r2SCAN+rVV10 run on boron subphosphide (R-3m) finished: density = 2.61 g/cm³, energy above competing phases = -184 meV/atom, cohesive energy = 6.23 eV/atom; vs measured: density = 2.599 g/cm³ (boron carbide type, 300 K, pycnometric)
r²SCAN run on Sr2AgAu (Amm2) finished: density = 6.56 g/cm³, energy above competing phases = -1 meV/atom, states at Fermi level = 0.62 per eV per atom
GGA-PBE run on H6Si5O7 (C2) finished: density = 1.16 g/cm³, energy above competing phases = 26 meV/atom, cohesive energy = 4.84 eV/atom
r²SCAN run on LiCrW2O8 (P2) finished: density = 7.26 g/cm³, energy above competing phases = -6 meV/atom, cohesive energy = 6.03 eV/atom
r2SCAN+rVV10 run on TlRe3Te4Cl2 (I-4m2) finished: density = 7.86 g/cm³, cohesive energy = 4.32 eV/atom
GGA-PBEsol run on NaPtH3 (Pm-3m) finished: density = 7.92 g/cm³, states at Fermi level = 0.11 per eV per atom
r²SCAN run on NpAsSe (P21/m) finished: density = 9.15 g/cm³, energy above competing phases = -92 meV/atom, cohesive energy = 4.76 eV/atom, states at Fermi level = 0.06 per eV per atom
r²SCAN run on Tl3NbO4 (Imm2) finished: density = 7.46 g/cm³, energy above competing phases = 12 meV/atom, cohesive energy = 4.72 eV/atom
r²SCAN run on defect chalcopyrite HgAl2S4 finished: density = 3.99 g/cm³, energy above competing phases = -32 meV/atom, cohesive energy = 3.77 eV/atom; vs measured: density = 4.11 g/cm³ (tetragonal, chalcopyrite type, X-ray density)
r2SCAN+rVV10 run on RbMg2Bi2 (I4/mmm) finished: density = 5.62 g/cm³, energy above competing phases = 33 meV/atom, cohesive energy = 2.37 eV/atom, states at Fermi level = 0.57 per eV per atom
r²SCAN run on ZnRu2Se4S (Pca21) finished: density = 7.09 g/cm³, energy above competing phases = 62 meV/atom, cohesive energy = 3.97 eV/atom
r²SCAN run on KSnAs (P-43m) finished: density = 4.06 g/cm³, energy above competing phases = 118 meV/atom, cohesive energy = 2.71 eV/atom
r2SCAN+rVV10 run on EuInAlS4 (Ama2) finished: density = 4.23 g/cm³, energy above competing phases = 13 meV/atom, cohesive energy = 4.47 eV/atom
r²SCAN run on CoTaTe2 (P21/c) finished: density = 8.55 g/cm³, cohesive energy = 4.61 eV/atom, states at Fermi level = 0.18 per eV per atom
r2SCAN+rVV10 run on AlSbSe3 (Cmc21) finished: density = 4.65 g/cm³, energy above competing phases = 32 meV/atom, cohesive energy = 3.54 eV/atom
GGA-PBE run on SmAgGe (P-62m) finished: density = 8.38 g/cm³, energy above competing phases = -69 meV/atom, states at Fermi level = 0.13 per eV per atom